Calculated properties

formula & space group & case & functional & remark & result \\
\hline
Nb2Sn3S10 & C2/m & +4.5% shear strain between [010] and [100] & optB88-vdW & doubtful & directional harmonic mean hole mass ⟨1/m$_h$*⟩⁻¹ 0.876 m_e \\
orthorhombic ordered In$_{0.5}$Ga$_{0.5}$S & Pmn2$_1$ & - & TM & - & directional harmonic mean hole mass ⟨1/m$_h$*⟩⁻¹ 0.826 m_e \\
monoclinic ordered Mg$_{0.5}$Cd$_{0.5}$Cl & C2/m & - & TASK & - & directional harmonic mean hole mass ⟨1/m$_h$*⟩⁻¹ 0.372 m_e \\
orthorhombic ordered GeSe$_{0.5}$Te$_{0.5}$ & Pmn2$_1$ & - & GLLB-SC & - & directional harmonic mean hole mass ⟨1/m$_h$*⟩⁻¹ 0.234 m_e \\
orthorhombic Bi$_2$S$_2$Se & Immm & - & revTPSS & - & directional harmonic mean hole mass ⟨1/m$_h$*⟩⁻¹ 0.246 m_e \\
tetragonal Ga$_2$TeSe$_4$ & I4/m & +2% uniaxial strain along [001] & SCAN+rVV10 & - & directional harmonic mean hole mass ⟨1/m$_h$*⟩⁻¹ 1.059 m_e; energy relative to the unstrained structure 2.779 meV atom⁻¹; uniaxial stress σ (positive in tension) 1.637 GPa \\
triclinic MgCdHg$_3$O$_5$ & P1 & - & r2SCAN+rVV10 & doubtful & directional harmonic mean hole mass ⟨1/m$_h$*⟩⁻¹ 2.030 m_e \\
monoclinic HgMoO$_4$ & P2/c & - & PBEsol & - & directional harmonic mean hole mass ⟨1/m$_h$*⟩⁻¹ 0.977 m_e \\